DFT results

formula	symmetry	theory	remark	result
LiAgAl2Sn2Se8	Imm2, no. 44	r2SCAN	-	cell length a 7.646 Å; b-axis lattice constant 7.912 Å; c 10.95 Å; ρ 5.206 g/cc; average nearest-neighbour interatomic distance 2.578 Å; shortest Ag–neighbor distance in the first coordination shell 2.552 Å
BiGaS3	Ama2	r2SCAN	signs depend on the cell's orientation	SHG tensor component d32 13.7 pm/V; SHG tensor component d31 13.6 pm/V; SHG tensor component d33 -8.84 pm/V
Cs3SeO4H	P-43m, no. 215	r²SCAN+D4	-	E_f -1.27 eV/atom
U2(C2O4)F6·2H2O	C2/c, no. 15	r²SCAN+U	-	c-axis hole effective mass 27 m_0
tungsten molybdenum silicide (W5MoSi2)	P-4m2, no. 115	PBEsol	-	intrinsic resistivity at 300 K 13.8 micro-ohm cm
C8H5ClN4	P-1, no. 2	HSE06+BSE	-	binding energy of the lowest Q = 0 exciton 1.980 eV
Hf-Ti compound Hf3Ti	P6_3/mmc, no. 194	r2SCAN	-	bulk modulus B0 111 GPa
iron indium germanide (Fe3InGe2)	P6/mmm, no. 191	r2SCAN	-	Fe-site Vzz -1.99 ×10²¹ V/m²; EFG asymmetry parameter η at the Fe site 0.16; In-site Vzz 38.2 ×10²¹ V/m²; EFG asymmetry parameter η at the In site 0.00; size of the In NMR quadrupolar coupling CQ 712 MHz; highest In NQR frequency 119 MHz